Computed values

Crystal & Space group & Functional & Result \\
\hline
Zr2TaRh & P4/mmm & DFT (r2SCAN) & imaginary part of the dielectric constant due to interband transitions at 0.5 eV 88; imaginary part of the dielectric constant due to interband transitions at 0.75 eV 67; imaginary part of the dielectric constant due to interband transitions at 1 eV 51; imaginary part of the dielectric constant due to interband transitions at 1.25 eV 38; imaginary part of the dielectric constant due to interband transitions at 1.5 eV 29; imaginary part of the dielectric constant due to interband transitions at 2 eV 20 \\
rhombohedral Na4ZnCr3O8 & R-3m & r2SCAN+U & imaginary part of the dielectric constant due to interband transitions at 0.5 eV 1.7; imaginary part of the dielectric constant due to interband transitions at 0.75 eV 1.4; imaginary part of the dielectric constant due to interband transitions at 1 eV 0.85; imaginary part of the dielectric constant due to interband transitions at 1.25 eV 0.33; imaginary part of the dielectric constant due to interband transitions at 1.5 eV 0.52; imaginary part of the dielectric constant due to interband transitions at 2 eV 0.32 \\
orthorhombic CaCu3Ga5 & Cmcm & DFT (r2SCAN) & imaginary part of the dielectric constant due to interband transitions at 3 eV 16; imaginary part of the dielectric constant due to interband transitions at 5 eV 5.6 \\
monoclinic CaNbAl11 & C2/m & DFT (r2SCAN) & imaginary part of the dielectric constant due to interband transitions at 0.5 eV 86; imaginary part of the dielectric constant due to interband transitions at 0.75 eV 69; imaginary part of the dielectric constant due to interband transitions at 1 eV 65; imaginary part of the dielectric constant due to interband transitions at 1.25 eV 56; imaginary part of the dielectric constant due to interband transitions at 1.5 eV 51; imaginary part of the dielectric constant due to interband transitions at 2 eV 37 \\
MgAu2Zn4 & R-3m & DFT (r2SCAN) & imaginary part of the dielectric constant due to interband transitions at 3 eV 12; imaginary part of the dielectric constant due to interband transitions at 5 eV 3.4 \\
trigonal U2N2Se & P-3m1 & DFT (r2SCAN) & imaginary part of the dielectric constant due to interband transitions at 3 eV 6.1; imaginary part of the dielectric constant due to interband transitions at 5 eV 6.2 \\
Sc5CoIn4 & P4/mmm & DFT (r2SCAN) & imaginary part of the dielectric constant due to interband transitions at 3 eV 15; imaginary part of the dielectric constant due to interband transitions at 5 eV 9.9 \\
monoclinic Ca3Ga2Si4 & C2/m & DFT (r2SCAN) & imaginary part of the dielectric constant due to interband transitions at 3 eV 14; imaginary part of the dielectric constant due to interband transitions at 5 eV 7.9 \\
tetragonal Ca5Ag2Zn & I4/mcm & DFT (r2SCAN) & imaginary part of the dielectric constant due to interband transitions at 0.5 eV 75; imaginary part of the dielectric constant due to interband transitions at 0.75 eV 53; imaginary part of the dielectric constant due to interband transitions at 1 eV 37; imaginary part of the dielectric constant due to interband transitions at 1.25 eV 21; imaginary part of the dielectric constant due to interband transitions at 1.5 eV 13; imaginary part of the dielectric constant due to interband transitions at 2 eV 6.9 \\
LaRhPdGe2 & P4/nmm & DFT (r2SCAN) & imaginary part of the dielectric constant due to interband transitions at 0.5 eV 47; imaginary part of the dielectric constant due to interband transitions at 0.75 eV 50; imaginary part of the dielectric constant due to interband transitions at 1 eV 31; imaginary part of the dielectric constant due to interband transitions at 1.25 eV 26; imaginary part of the dielectric constant due to interband transitions at 1.5 eV 20; imaginary part of the dielectric constant due to interband transitions at 2 eV 16 \\
CaAsN & P21/m & DFT (r2SCAN) & imaginary part of the dielectric constant due to interband transitions at 0.5 eV 6.4; imaginary part of the dielectric constant due to interband transitions at 0.75 eV 4.5; imaginary part of the dielectric constant due to interband transitions at 1 eV 4.8; imaginary part of the dielectric constant due to interband transitions at 1.25 eV 7.2; imaginary part of the dielectric constant due to interband transitions at 1.5 eV 9.3; imaginary part of the dielectric constant due to interband transitions at 2 eV 11 \\
trigonal Li3Cu4Ga2 & P-3m1 & DFT (r2SCAN) & imaginary part of the dielectric constant due to interband transitions at 3 eV 3.8; imaginary part of the dielectric constant due to interband transitions at 5 eV 6.2 \\